r2SCAN+rVV10 predicts that C10H15N5O2 in P-1 has a unit cell volume (64 atoms) of 545.3 Å³ and a volume per atom of 8.520 Å³. PET-OMAD-S (machine-learned potential) gives AgAu3Mg2Y2 in I4mm a unit cell volume of 320.0 Å³ and a number of atoms in the cell of 16. r2SCAN+U predicts that Li4Fe3Sn2V3O16 in P1 has a unit cell volume of 292.6 Å³, a number of atoms in the cell of 28 and a volume per atom of 10.45 Å³. r²SCAN predicts that Li2O3Th in Cmmm has a unit cell volume of 163.1 Å³ and a number of atoms in the cell of 12. r²SCAN predicts that BaO5Ru2 in P-3m1 has a unit cell volume (Z = 8) of 810.2 Å³ and a volume per atom of 12.66 Å³. PBEsol gives O4SbSc in I41/amd a unit cell volume of 311.4 Å³ and a number of formula units Z of 4. r2SCAN+D4 gives AgCuI2 in P4/nmm a unit cell volume (8 atoms) of 232.2 Å³. r²SCAN predicts that Zr3RuO in Pnma has a unit cell volume of 335.6 Å³, a number of formula units Z of 4 and a volume per atom of 16.78 Å³. r²SCAN gives PdAg6 in R-3m a unit cell volume (hexagonal axes, 21 atoms) of 357.2 Å³. PBE+D3(BJ) predicts that BiSb3S4Br4 in Pm has a unit cell volume (12 atoms) of 314.7 Å³. PET-OMat-S (machine-learned potential) predicts that AsLaSbY in R3m has a unit cell volume (hexagonal axes) of 356.4 Å³ and a number of atoms in the cell of 12. r²SCAN gives normal spinel In2MgO4 a unit cell volume (56 atoms) of 715.7 Å³. r²SCAN predicts that CaEr2S3 in P-3m1 has a unit cell volume of 132.0 Å³ and a number of formula units Z of 1. HSE06 gives Zr3Ti3Sn2Pb in P-62m a unit cell volume of 187.6 Å³ and a number of atoms in the cell of 9. r²SCAN gives Mg3Cd3Se2Te4 in Cm a unit cell volume of 764.9 Å³ and a number of atoms in the cell of 24. r2SCAN+rVV10 predicts that AlPbTe3 in P-31m has a unit cell volume of 315.3 Å³ and a number of formula units Z of 2. PBEsol gives zinc-blende GeSn a unit cell volume of 228.3 Å³ and a number of formula units Z of 4. r2SCAN+rVV10 predicts that K2SiSnTe4 in I-42m has a unit cell volume (16 atoms) of 541.9 Å³. r²SCAN predicts that As2SbSr in C2/m has a unit cell volume of 446.6 Å³ and a number of atoms in the cell of 16. PBEsol predicts that HgTe2Zn in P3m1 has a unit cell volume of 124.8 Å³, a number of atoms in the cell of 4 and a volume per atom of 31.20 Å³. LDA predicts that AgCoMnSn in F-43m has a unit cell volume (16 atoms) of 232.0 Å³ and a volume per atom of 14.50 Å³. HSE06 gives Li3O4V in P2/c a unit cell volume of 134.2 Å³ and a number of formula units Z of 2. LDA predicts that AlBGaP3 in C2221 has a unit cell volume of 396.8 Å³ and a number of atoms in the cell of 24. r²SCAN gives Pd3PtW2 in Pmm2 a unit cell volume (6 atoms) of 89.48 Å³ and a volume per atom of 14.91 Å³. PBEsol predicts that CdMnTe2 in R3m (remark: not the ground state) has a unit cell volume (hexagonal axes) of 387.1 Å³ and a number of formula units Z of 3. PBEsol gives Br6HfK2 in C2/m a unit cell volume (18 atoms) of 581.7 Å³. WC predicts that GeSi2Sn in R3m has a unit cell volume (hexagonal axes) of 288.0 Å³ and a number of atoms in the cell of 12. r2SCAN+rVV10+SOC gives IrNbSi in Pnma a unit cell volume of 176.3 Å³, a number of atoms in the cell of 12 and a volume per atom of 14.69 Å³. r²SCAN gives CTaZr2 in R-3m a unit cell volume (hexagonal axes, 12 atoms) of 208.0 Å³. PBEsol gives Se8SiTa4 in F-43m a unit cell volume of 1093 Å³ and a number of formula units Z of 4. r2SCAN+rVV10 predicts that CdS in P63/mmc has a unit cell volume of 81.61 Å³ and a number of formula units Z of 2. PBEsol gives Al2O7Si2 in C2/m a unit cell volume of 215.3 Å³ and a number of atoms in the cell of 22.